First-principles data

La2S3 [#62] / r²SCAN+D4 / magnetic moment 0.00 μB/atom
SrMnN2 [P21] / r2SCAN / magnetic moment 0.00 μB/atom
BaFe2O4 [#36] / r²SCAN+U / magnetic moment 0.00 μB/atom
BaAlI7 [#113] / r²SCAN+rVV10 / magnetic moment 0.00 μB/atom
Tl2Ra2O5 [#9] / r2SCAN / magnetic moment 0.00 μB/atom
SrNi2O5 [#2] / r²SCAN+U / magnetic moment 0.00 μB/atom
CoMnO2 [#33] / r²SCAN+U / magnetic moment 0.50 μB/atom
Si2Se3Cl2 [#38] / rev-vdW-DF2 / magnetic moment 0.00 μB/atom
TlNb2O4N [P21/m] / r²SCAN+rVV10 / magnetic moment 0.00 μB/atom
Zr2MnN [Cmcm] / r²SCAN+rVV10 / magnetic moment 0.91 μB/atom
B1 ZnSe / r2SCAN / magnetic moment 0.00 μB/atom
Ba3Tb8CdPd4O20 [#79] / r2SCAN (remark: 4f moments left out) / magnetic moment 0.00 μB/atom
Li2Mg2In [#166] / r2SCAN / magnetic moment 0.00 μB/atom
CsScGeCl6 [F-43m] / r²SCAN+rVV10 / magnetic moment 0.00 μB/atom
Co4H [#221] / r2SCAN / magnetic moment 1.38 μB/atom
AlAsO3 [R-3] / r2SCAN / magnetic moment 0.00 μB/atom